Computed values

## zinc-blende magnesium selenide [F-43m, #216], gap: G0W0, wavelength: 589, thickness: 500
r2SCAN+rVV10 results
theoretical Kane parameter Ep for the transition across the lowest direct bandgap: 12.56 eV

## rhombohedral Mg3Sn2S2 [R-3m, #166]
DFT (PBEsol) results
minimum optical phonon frequency ω_min at the Γ point (imaginary modes negative): -72.64 cm⁻¹

## nickel(II) selenide, isolated sheet, +2% biaxial strain in its plane
revPBE results
mean density of states in a window of roughly ±0.2 eV centred on EF: 1.192 states/eV per atom
energy relative to the unstrained structure: 2.960 meV/atom
mean in-plane 2D stress (positive = tensile): 0.772 N/m

## tetragonal PbHgSiS4 [I-4, #82]
hybrid DFT (HSE06) results
net magnetic moment μ: 0.00 μB/atom

## MgGeN2 [P3m1]
DFT (LDA) results
minimum optical phonon frequency ω_min at the Γ point (imaginary modes negative): 152.1 cm⁻¹

## tetragonal ZnIn2SnN4 [P-42m, #111]
HSE06 with spin-orbit coupling results
theoretical band gap Eg: 0.78 eV

## orthorhombic LaO(O2) [Cmcm, #63]
DFT (r2SCAN) results
incompressibility: 98 GPa

## ZrZnGa [Cmmm]
DFT (PBEsol) results
resistivity of a square wire of width 8 nm at 300 K: 27.3 μΩ-cm

## YScGaN3 [P3m1], -3% biaxial strain in the (0001) plane
DFT (PBE) results
static k value: 47.8

## molybdenum, at 7.5 GPa
PW91+SOC results
mean density of states in a window of roughly ±0.2 eV centred on EF: 0.617 states/eV per atom
mean Fermi velocity ⟨vF⟩: 8.137 10⁵ m/s

## Zr3Pd4As4 [P-43m]
r2SCAN+rVV10 results
static k value: 20.6

## LiC [I41/acd]
HSE06@PBE results
theoretical band gap Eg: 4.49 eV